DFT results

RbSr(BH4)3 (Pna21) by DFT-r2SCAN (remark: without LO-TO splitting) → top zone-centre optical mode 2479 cm-1